First-principles data

r²SCAN gives MgO<sub>3</sub>Si ilmenite(10-11) surface (top layer O, then Si) an O surface-atom displacement along the outward normal, referenced to the slab center of 0.21 Å.

GW (G0W0@HSE06) gives BrHILa (P-3m1) a computed smallest direct gap of 5.415 eV.

r2SCAN+U predicts that Ca<sub>6</sub>MnO<sub>8</sub> (Fm-3m) (evaluated at temperature T = 600 K) has a phonon frequency below which 50% of the heat is carried of 86 cm⁻¹ and a phonon frequency below which 90% of the heat is carried of 251 cm⁻¹.

HSE06 gives GeMg<sub>2</sub>O<sub>4</sub> (Fddd) a computed bandgap of 4.99 eV. Experiment gives GeMg2O4 (spinel, Fd-3m) an optical gap of 5.1 eV (film, spectroscopic ellipsometry).

r2SCAN+rVV10 predicts that Ag<sub>3</sub>AsSe<sub>4</sub> (I-42m) has a CIELAB lightness L* of 59, an a* value of -2, a color parameter b* of -7 and a CIELAB chroma of 7.

r2SCAN with spin–orbit coupling gives Ag<sub>3</sub>ClCrO<sub>4</sub> (P4/nmm) (remark: The undoped crystal's own electrons and holes change the coefficient by 10 μV/K or more up to 10¹⁸ per cm³ at 900 K, and the second set's often at heavier doping and lower temperature too. Those values hang on the gap, and on giving electrons and holes the same relaxation time. r2SCAN usually makes a gap too narrow. HSE06 gives these bands a gap of 2.25 eV) an electrical conductivity per relaxation time σ/τ of the undoped material at 900 K of 0.0047 ×10¹⁸ per Ω m s.

r²SCAN gives SrLaPt10 (Pmmm) an unscreened plasma frequency of 4.77 eV, an rms electron group velocity at E<sub>F</sub> of 4.95 ×10⁵ m/s, a product of resistivity and mean free path of 11.5 ×10⁻¹⁶ Ω m², a minimum plasma frequency of 4.18 eV, a largest intraband plasma frequency of 5.76 eV and a ρλ product along the best axis of 7.86 ×10⁻¹⁶ Ω m².

DD-RSH-CAM gives Cs2Ag2TiTe4 (P2) a computed bandgap of 1.87 eV.

PBEsol+D3(BJ) gives SrHg4Ge3 (P4/mmm) a near-Fermi-level density of states (DOS, window half-width ≈ 0.2 eV) of 0.264 states/eV per atom.

r2SCAN with HSE06 band edges predicts that substitutional N on the C site (NC) in C<sub>7</sub>Y<sub>4</sub> (P2<sub>1</sub>/c) (crystallographic site 4e at (0.21, 0.12, 0.95), synthesis conditions most favoring the defect) has an E<sub>form</sub> (E<sub>F</sub> at midgap) of -0.49 eV.

r²SCAN gives FLaSe (P-6m2) a maximum longitudinal piezoelectric coefficient e<sub>33</sub>* of 0.83 C m⁻², a maximum longitudinal piezoelectric strain constant of 10.4 pC/N, a largest shear piezoelectric modulus d of 20.8 pC/N, an unsigned hydrostatic piezo coefficient d<sub>h</sub> of 0.0 pC/N, a maximum longitudinal g coefficient of 68.4 mV m/N and a maximum thickness-mode electromechanical coupling coefficient k_t² of 2.9 %.

r²SCAN gives NiAlSi (Pnma) a bare conduction-electron plasma energy E<sub>p</sub> of 6.51 eV, a smallest principal Drude plasma energy ħω_p of 5.75 eV, a lowest plasmon energy ħω_pl of 18.75 eV, a solar absorptance α<sub>s</sub> (opaque) of 36 %, a daylight transmittance of a 10 nm film of 50 % and a width of the hyperbolic region of 0.00 eV.

r²SCAN predicts that Np<sub>2</sub>O<sub>2</sub>Se (P-3m1) has an energy above hull (E<sub>hull</sub>) of 0.0 meV per atom, a crystal binding energy relative to isolated atoms of 6.46 eV/atom, a crystal density of 10.1 g/cm³ and an E<sub>form</sub> (SOC) of -2.998 eV/atom.

HSE06 gives BiLa<sub>3</sub>O<sub>4</sub>TeTh (P4mm) an atomic volume of 22.1 A^3/atom.

HSE06 predicts that the Sb 3d5/2 core level of Sb<sub>3</sub>Sr<sub>2</sub>Zn<sub>2</sub> (C2/m) has a binding energy with respect to the top of the valence band of 524.92 eV.

r2SCAN+U gives O<sub>7</sub>V<sub>3</sub> (C2/c) (remark: the magnetic order is undecided) a maximum on-site magnetic moment of 0.71 μ_B, a μ_0M_s of 0.10 T and a magnetic energy difference ΔE = E<sub>other</sub> − E<sub>FM</sub> (lowest-energy other order) of 0.0 meV per magnetic atom.

r²SCAN gives Ca<sub>6</sub>In<sub>5</sub> (Immm) an interband ε<sub>2</sub> at 0.5 eV of 62, an interband ε<sub>2</sub> at 0.75 eV of 56, an interband ε<sub>2</sub> at 1 eV of 39, an interband ε<sub>2</sub> at 1.25 eV of 24, an interband ε<sub>2</sub> at 1.5 eV of 13 and an interband ε<sub>2</sub> at 2 eV of 9.4.

r²SCAN gives BiErO<sub>3</sub> (R3c) an atomic volume of 15.5 A^3/atom.

r2SCAN+rVV10 predicts that GdS<sub>2</sub>Tl (R-3m) has a conduction-band effective mass of 1.40 m₀.

vdW-DF3-opt1 predicts that Bi<sub>3</sub>GaO (Pm-3m) has an atomic volume of 24.4 A^3/atom.

r2SCAN+rVV10 with HSE06 band edges predicts that substitutional Yb on the Ge site (YbGe) in GeS<sub>2</sub> (P4<sub>2</sub>/nmc) (remark: further charges may be stable) has a no. of unpaired electrons for defect charge 0 of 2, a no. of unpaired electrons for defect charge -1 of 1 and a no. of unpaired electrons for defect charge -2 of 0.00.

PBEsol+D3(BJ) gives SrAl2P2 (R-3m) (on the lattice of SrIn2P2) a lowest ω<sub>opt</sub>(Γ) (< 0 if imaginary) of 107.8 cm⁻¹.

HSE06 gives As<sub>2</sub>O<sub>6</sub>Pd (P-31m) a computed bandgap of 3.46 eV.

PET-MAD-S 1.6 (machine-learned potential) predicts that GeTiV (P4/nmm) (strained +2.4% in shear between [001] and [110]) has an E(ε) − E(0) of 1.933 meV per atom and a shear stress component of 1.721 GPa.

r²SCAN predicts that AlLaPt<sub>4</sub>Zn<sub>2</sub> (R-3m) has a La 5d PDOS per atom integrated over occupied states of 2.2, a band center ε_5d − E<sub>F</sub> of occupied La states of -2.37 eV, a La 4f PDOS per atom integrated over occupied states of 0.2, a band center ε_4f − E<sub>F</sub> of occupied La states of -1.85 eV, a Pt 5d PDOS per atom integrated over occupied states of 9.2 and a band center ε_5d − E<sub>F</sub> of occupied Pt states of -3.38 eV.

r²SCAN predicts that NiSi<sub>4</sub>TiW<sub>2</sub> (Pm) (ε = +2.4% along [010], all other strain components zero) has a near-Fermi-level density of states (DOS, window half-width ≈ 0.2 eV) of 0.623 states/eV per atom.

r2SCAN+rVV10 shifted to the HSE06 gap gives C<sub>8</sub>H<sub>8</sub>Br<sub>2</sub> (P2<sub>1</sub>/c) a refractive index at 589 nm at 17° to the c axis of 1.81, a refractive index for 589 nm light polarised parallel to the b-axis of 1.89 and a refractive index at 589 nm in a direction 57° from the a axis of 1.91.

PBEsol predicts that eta2-AlCu(201) surface (C2/m) has an E<sub>surf</sub> of 1.61 J/m2.

r²SCAN predicts that Ru<sub>3</sub>Si (P4/mmm) has a modulus of rigidity (G) of 184 GPa and an E of 459 GPa.

r2SCAN with HSE06 band edges predicts that N on Se's site in Zn2SeS (R3m) (in the growth that favours it most) has a ΔE<sub>f</sub>(q = +1) with the Fermi energy at the VBM of 3.38 eV, a ΔE<sub>f</sub>(q = 0) with the Fermi energy at the VBM of 2.67 eV and a ΔE<sub>f</sub>(q = -1) with the Fermi energy at the VBM of 2.77 eV.

r2SCAN+rVV10 gives CNTa<sub>4</sub> (P312) a heat of formation of -0.90 eV/atom.

r2SCAN+rVV10 predicts that Al<sub>6</sub>Ni<sub>2</sub>Pt<sub>3</sub>Rh (I4mm) has a heat of formation of -0.90 eV/atom.